First-principles data

In2TiO3 (Pnma); r²SCAN+U; b-axis electron effective mass 0.47 m_e; electron mass parallel to the c-axis 0.53 m_e; electron effective mass along [100] 0.67 m_e